First-principles data

Q: What does DFT-PBEsol give for SnSi4 (space group Imm2, #44)?
A: The cell volume V is 449.8 Å³ and the number of atoms in the cell is 20.